{"formula": "orthorhombic Ti3CO2", "sg": "#70", "xc": "r2SCAN", "bulk modulus B0 [GPa]": 230}